Formula; Symmetry; Theory; Result; measured
LaRh6Ge3Sb; P-6m2; r²SCAN; "hull distance 21 meV atom⁻¹; crystal binding energy relative to isolated atoms 5.35 eV per atom; density of states at the Fermi level 0.40 per eV per atom; γ_band 10.4 mJ/(mol K²); density 10.04 g/cm3; formation energy E_f calculated with spin–orbit coupling (SOC) -0.729 eV per atom"; -
thorium osmium bromide (Th2OsBr2); #166; r2SCAN+rVV10; "hull distance 0.0 meV atom⁻¹; crystal binding energy relative to isolated atoms 6.10 eV per atom; density of states at the Fermi level 0.23 per eV per atom; γ_band 2.70 mJ/(mol K²); density 9.01 g/cm3; formation energy E_f calculated with spin–orbit coupling (SOC) -1.229 eV per atom"; -
Y4Mg3Fe2; P2/m; r²SCAN; "hull distance 77 meV atom⁻¹; crystal binding energy relative to isolated atoms 3.44 eV per atom; density of states at the Fermi level 0.75 per eV per atom; γ_band 16.02 mJ/(mol K²); density 4.03 g/cm3"; -
titanium iridium silicide (Ti2Ir5Si); #55; r²SCAN; "hull distance 0.0 meV atom⁻¹; crystal binding energy relative to isolated atoms 7.12 eV per atom; density of states at the Fermi level 0.27 per eV per atom; γ_band 5.04 mJ/(mol K²); density 16.07 g/cm3; formation energy E_f calculated with spin–orbit coupling (SOC) -0.893 eV per atom"; -
Cu-Au-Zn compound Cu2Au2Zn; #12; r²SCAN; "hull distance 14 meV atom⁻¹; crystal binding energy relative to isolated atoms 3.33 eV per atom; density of states at the Fermi level 0.29 per eV per atom; γ_band 3.35 mJ/(mol K²); density 13.51 g/cm3; formation energy E_f calculated with spin–orbit coupling (SOC) -0.122 eV per atom"; -
AgAu2Zn; P4/mmm; r²SCAN; "hull distance 0.0 meV atom⁻¹; crystal binding energy relative to isolated atoms 2.96 eV per atom; density of states at the Fermi level 0.25 per eV per atom; γ_band 2.40 mJ/(mol K²); density 14.26 g/cm3; formation energy E_f calculated with spin–orbit coupling (SOC) -0.164 eV per atom"; -
NbCoRuIr; Pmmm; r²SCAN; "hull distance 55 meV atom⁻¹; crystal binding energy relative to isolated atoms 6.45 eV per atom; density of states at the Fermi level 0.65 per eV per atom; γ_band 6.12 mJ/(mol K²); density 13.26 g/cm3; formation energy E_f calculated with spin–orbit coupling (SOC) -0.309 eV per atom"; -
HfAuZn2; Cmcm; r²SCAN; "hull distance 35 meV atom⁻¹; crystal binding energy relative to isolated atoms 3.52 eV per atom; density of states at the Fermi level 0.57 per eV per atom; γ_band 5.40 mJ/(mol K²); density 12.49 g/cm3; formation energy E_f calculated with spin–orbit coupling (SOC) -0.352 eV per atom"; -
Pd-Au-Zn compound PdAu5Zn8; #82; r²SCAN; "hull distance 84 meV atom⁻¹; crystal binding energy relative to isolated atoms 2.55 eV per atom; density of states at the Fermi level 0.29 per eV per atom; γ_band 9.7 mJ/(mol K²); density 11.86 g/cm3; formation energy E_f calculated with spin–orbit coupling (SOC) -0.194 eV per atom"; -
Gd-Al compound GdAl; #63; r²SCAN; "hull distance 30 meV atom⁻¹; crystal binding energy relative to isolated atoms 4.25 eV per atom; density of states at the Fermi level 0.38 per eV per atom; γ_band 1.78 mJ/(mol K²); density 6.40 g/cm3"; GdAl (rhombic, Pbcm): density 6.374 g/cm³ (X-ray density)
Zr6Sb2P; #189; r²SCAN; "hull distance 1 meV atom⁻¹; crystal binding energy relative to isolated atoms 5.64 eV per atom; density of states at the Fermi level 0.88 per eV per atom; γ_band 18.63 mJ/(mol K²); density 7.12 g/cm3; formation energy E_f calculated with spin–orbit coupling (SOC) -0.907 eV per atom"; -
Co-Cu-Ga compound Co5CuGa4; #123; r²SCAN; "hull distance 67 meV atom⁻¹; crystal binding energy relative to isolated atoms 3.97 eV per atom; density of states at the Fermi level 0.28 per eV per atom; γ_band 6.7 mJ/(mol K²); density 9.02 g/cm3"; -
V-Ni-Au compound V2NiAu; #123; r²SCAN; "hull distance 75 meV atom⁻¹; crystal binding energy relative to isolated atoms 4.46 eV per atom; density of states at the Fermi level 0.95 per eV per atom; γ_band 8.96 mJ/(mol K²); density 10.88 g/cm3; formation energy E_f calculated with spin–orbit coupling (SOC) -0.138 eV per atom"; -
Sc-Ti-Ni compound ScTi2Ni2; #127; r²SCAN; "hull distance 105 meV atom⁻¹; crystal binding energy relative to isolated atoms 4.81 eV per atom; density of states at the Fermi level 0.85 per eV per atom; γ_band 9.95 mJ/(mol K²); density 5.63 g/cm3"; -
calcium iridium silicide (Ca3Ir2Si3); #63; r²SCAN; "hull distance 71 meV atom⁻¹; crystal binding energy relative to isolated atoms 5.09 eV per atom; density of states at the Fermi level 0.48 per eV per atom; γ_band 9.12 mJ/(mol K²); density 5.94 g/cm3; formation energy E_f calculated with spin–orbit coupling (SOC) -0.766 eV per atom"; -
ScMgPt2; P4/mmm; r²SCAN; "hull distance 0.0 meV atom⁻¹; crystal binding energy relative to isolated atoms 5.41 eV per atom; density of states at the Fermi level 0.32 per eV per atom; γ_band 3.00 mJ/(mol K²); density 11.48 g/cm3; formation energy E_f calculated with spin–orbit coupling (SOC) -1.107 eV per atom"; -
La8Zn2Al; C2/m; r²SCAN; "hull distance 44 meV atom⁻¹; crystal binding energy relative to isolated atoms 3.63 eV per atom; density of states at the Fermi level 0.96 per eV per atom; γ_band 25.0 mJ/(mol K²); density 6.06 g/cm3"; -
Sr-Pt-Ag compound Sr4Pt3Ag; #25; r²SCAN; "hull distance 13 meV atom⁻¹; crystal binding energy relative to isolated atoms 4.13 eV per atom; density of states at the Fermi level 0.27 per eV per atom; γ_band 5.20 mJ/(mol K²); density 7.92 g/cm3; formation energy E_f calculated with spin–orbit coupling (SOC) -0.700 eV per atom"; -
Fe-Ir-Pt compound Fe2IrPt; #65; r²SCAN; "hull distance 13 meV atom⁻¹; crystal binding energy relative to isolated atoms 5.79 eV per atom; density of states at the Fermi level 0.48 per eV per atom; γ_band 4.56 mJ/(mol K²); density 15.22 g/cm3; formation energy E_f calculated with spin–orbit coupling (SOC) -0.249 eV per atom"; -
zirconium iron antimonide (Zr5FeSb2); #140; r²SCAN; "hull distance 25 meV atom⁻¹; crystal binding energy relative to isolated atoms 5.35 eV per atom; density of states at the Fermi level 0.81 per eV per atom; γ_band 15.28 mJ/(mol K²); density 7.37 g/cm3; formation energy E_f calculated with spin–orbit coupling (SOC) -0.577 eV per atom"; -
Ti-Nb-Bi compound Ti8NbBi2; #12; r²SCAN; "hull distance 0.0 meV atom⁻¹; crystal binding energy relative to isolated atoms 4.55 eV per atom; density of states at the Fermi level 0.44 per eV per atom; γ_band 11.3 mJ/(mol K²); density 7.21 g/cm3; formation energy E_f calculated with spin–orbit coupling (SOC) -0.122 eV per atom"; -
Ni19Ge12; C2; r²SCAN; "hull distance 1 meV atom⁻¹; crystal binding energy relative to isolated atoms 4.62 eV per atom; density of states at the Fermi level 0.57 per eV per atom; γ_band 41.9 mJ/(mol K²); density 8.63 g/cm3"; -
VMoMn4; C2; r²SCAN; "hull distance 211 meV atom⁻¹; crystal binding energy relative to isolated atoms 3.74 eV per atom; density of states at the Fermi level 0.76 per eV per atom; γ_band 10.74 mJ/(mol K²); density 7.51 g/cm3"; -
Ba-Sr-Ga-Al compound Ba2SrGa2Al3; #194; r²SCAN; "hull distance 45 meV atom⁻¹; crystal binding energy relative to isolated atoms 3.18 eV per atom; density of states at the Fermi level 0.46 per eV per atom; γ_band 8.72 mJ/(mol K²); density 4.38 g/cm3"; -
Sc5Ge2Sb; #140; r²SCAN; "hull distance 51 meV atom⁻¹; crystal binding energy relative to isolated atoms 4.70 eV per atom; density of states at the Fermi level 0.67 per eV per atom; γ_band 12.56 mJ/(mol K²); density 4.81 g/cm3; formation energy E_f calculated with spin–orbit coupling (SOC) -0.890 eV per atom"; -
Fe-Pt-Cu compound FePt6Cu2; #136; r²SCAN; "hull distance 12 meV atom⁻¹; crystal binding energy relative to isolated atoms 5.39 eV per atom; density of states at the Fermi level 0.52 per eV per atom; γ_band 10.98 mJ/(mol K²); density 17.57 g/cm3; formation energy E_f calculated with spin–orbit coupling (SOC) -0.198 eV per atom"; -
La-Sc-Pd compound LaSc2Pd2; #139; r²SCAN; "hull distance 82 meV atom⁻¹; crystal binding energy relative to isolated atoms 4.69 eV per atom; density of states at the Fermi level 1.29 per eV per atom; γ_band 15.15 mJ/(mol K²); density 6.32 g/cm3"; -
Fe-Ni compound FeNi3; #59; r²SCAN; "hull distance 37 meV atom⁻¹; crystal binding energy relative to isolated atoms 4.75 eV per atom; density of states at the Fermi level 0.71 per eV per atom; γ_band 6.72 mJ/(mol K²); density 8.89 g/cm3"; -
manganese nickel silicide (MnNi9Si2); #123; r²SCAN; "hull distance 17 meV atom⁻¹; crystal binding energy relative to isolated atoms 4.88 eV per atom; density of states at the Fermi level 0.64 per eV per atom; γ_band 18.1 mJ/(mol K²); density 8.29 g/cm3"; -
Nb-Cu-Al compound NbCuAl; #107; r²SCAN; "hull distance 106 meV atom⁻¹; crystal binding energy relative to isolated atoms 4.90 eV per atom; density of states at the Fermi level 0.42 per eV per atom; γ_band 2.94 mJ/(mol K²); density 6.91 g/cm3"; -
Zn-In-Bi compound ZnIn8Bi2; #71; r²SCAN; "hull distance 75 meV atom⁻¹; crystal binding energy relative to isolated atoms 2.25 eV per atom; density of states at the Fermi level 0.44 per eV per atom; γ_band 11.6 mJ/(mol K²); density 7.71 g/cm3; formation energy E_f calculated with spin–orbit coupling (SOC) 0.040 eV per atom"; -
Ni-Ir-Zn-Ga compound NiIr4ZnGa2; #123; r²SCAN; "hull distance 19 meV atom⁻¹; crystal binding energy relative to isolated atoms 5.35 eV per atom; density of states at the Fermi level 0.38 per eV per atom; γ_band 7.12 mJ/(mol K²); density 15.98 g/cm3; formation energy E_f calculated with spin–orbit coupling (SOC) -0.289 eV per atom"; -